DFT results

* Yb3PbO [Pm-3m]: r²SCAN degree of elongation of the equilibrium particle shape 1, flatness of the equilibrium crystal habit 1, area-weighted mean surface energy from the Wulff construction 1.046 J/m2, energy of formation for a particle 5 nanometres in size -1.534 eV per atom, particle sphericity from the Wulff construction 0.98